[HSE06 hybrid DFT] aluminum replacing silicon at the sevenfold interface between CoSi2(001) and Si(001), 1.69×10¹⁴ per cm² (remark: another sort of site lies lower; an idealized interface; the same calculation in r2SCAN failed its lab check): electron barrier = 0.72 eV, hole barrier = 0.43 eV
[r2SCAN+rVV10 with HSE06 band edges] PtTe (0001)/Ge (111) Schottky contact (remark: this method failed a lab check: a barrier's change between two metals on one substrate): electron barrier = 0.123 eV, hole barrier = 0.548 eV
[r2SCAN+rVV10 with HSE06 band edges] Ca (110)/SrAgP (10-10) Schottky contact (remark: this method failed a lab check: a barrier's change between two metals on one substrate): electron barrier = 0.628 eV, hole barrier = 0.314 eV
[r2SCAN with HSE06 band edges] α-FeSi2/SiGe (001) interface: electron barrier = 0.777 eV, hole barrier = 0.257 eV